Simulation summary

Within r2SCAN+rVV10, C<sub>7</sub>H<sub>17</sub>EuO<sub>11</sub> (space group P-1, #2) is found to have a band-gap shift per unit pressure of 32.3 meV/GPa, a computed volumetric deformation potential of the energy gap of -0.94 eV, a computed hydrostatic deformation potential of the lowest direct gap (dE/d ln V) of -0.81 eV, a normalized volume derivative of the magnetic moment, (V/M)(dM/dV) of 0.11 and an incompressibility K of 29.1 GPa.

NiNb2O6 (space group P1) was studied in r2SCAN+U, where its band-gap shift per unit pressure equals -22.8 meV/GPa, its computed volumetric deformation potential of the energy gap equals 3.63 eV, its normalized volume derivative of the magnetic moment, (V/M)(dM/dV) equals 0.07 and its incompressibility K equals 159 GPa.

MnCuAs (space group Pnma) was studied in DFT (r2SCAN), where its band-gap shift per unit pressure equals -17.0 meV/GPa, its computed volumetric deformation potential of the energy gap equals 1.59 eV, its computed hydrostatic deformation potential of the lowest direct gap (dE/d ln V) equals 1.91 eV, its normalized volume derivative of the magnetic moment, (V/M)(dM/dV) equals 0.40 and its incompressibility K equals 93.3 GPa.

Within DFT (r2SCAN), Sr(SCN)2 (space group C2/c) is found to have a band-gap shift per unit pressure of 13.9 meV/GPa, a computed volumetric deformation potential of the energy gap of -0.34 eV, a computed hydrostatic deformation potential of the lowest direct gap (dE/d ln V) of 0.63 eV and an incompressibility K of 24.7 GPa.

Ag<sub>2</sub>TiF<sub>7</sub> (space group C2/c, #15) was studied in DFT (r2SCAN), where its band-gap shift per unit pressure equals -2.5 meV/GPa, its computed volumetric deformation potential of the energy gap equals 0.10 eV, its computed hydrostatic deformation potential of the lowest direct gap (dE/d ln V) equals 1.17 eV, its normalized volume derivative of the magnetic moment, (V/M)(dM/dV) equals 0.16 and its incompressibility K equals 41.9 GPa.

Within DFT (r2SCAN), La<sub>6</sub>BO<sub>6</sub>N<sub>3</sub> (space group Cmcm, #63) is found to have a band-gap shift per unit pressure of 0.9 meV/GPa, a computed volumetric deformation potential of the energy gap of -0.12 eV, a computed hydrostatic deformation potential of the lowest direct gap (dE/d ln V) of -0.09 eV and an incompressibility K of 136 GPa.

C<sub>11</sub>H<sub>16</sub>Cl<sub>2</sub>CuN<sub>4</sub> (space group P-1, #2) was studied in r2SCAN+rVV10, where its band-gap shift per unit pressure equals -11.8 meV/GPa, its computed volumetric deformation potential of the energy gap equals 0.22 eV, its computed hydrostatic deformation potential of the lowest direct gap (dE/d ln V) equals 0.29 eV and its incompressibility K equals 18.3 GPa.

Cs4Bi2CdCl12 (space group R-3m) was studied in r2SCAN+rVV10, where its band-gap shift per unit pressure equals -62.2 meV/GPa, its computed volumetric deformation potential of the energy gap equals 1.22 eV and its incompressibility K equals 19.6 GPa.

Within DFT (r2SCAN), copper(II) selenate (space group C222<sub>1</sub>, #20) is found to have a band-gap shift per unit pressure of 47.0 meV/GPa, a computed volumetric deformation potential of the energy gap of -1.19 eV, a computed hydrostatic deformation potential of the lowest direct gap (dE/d ln V) of -1.64 eV, a normalized volume derivative of the magnetic moment, (V/M)(dM/dV) of 0.00 and an incompressibility K of 25.3 GPa.

LiRb2SbCl6 (space group Fm-3m) was studied in r2SCAN+rVV10, where its band-gap shift per unit pressure equals -24.8 meV/GPa, its computed volumetric deformation potential of the energy gap equals 0.65 eV, its computed hydrostatic deformation potential of the lowest direct gap (dE/d ln V) equals -0.50 eV and its incompressibility K equals 26.3 GPa.

Sr<sub>2</sub>SiF<sub>8</sub> (space group C2/m, #12) was studied in DFT (r2SCAN), where its band-gap shift per unit pressure equals 70.1 meV/GPa, its computed volumetric deformation potential of the energy gap equals -4.43 eV, its computed hydrostatic deformation potential of the lowest direct gap (dE/d ln V) equals -4.43 eV and its incompressibility K equals 63.1 GPa.

Ba<sub>3</sub>Ag<sub>2</sub>Te<sub>4</sub> (space group C2/m, #12) was studied in r2SCAN+rVV10, where its band-gap shift per unit pressure equals -47.8 meV/GPa, its computed volumetric deformation potential of the energy gap equals 1.69 eV, its computed hydrostatic deformation potential of the lowest direct gap (dE/d ln V) equals -0.07 eV and its incompressibility K equals 35.4 GPa.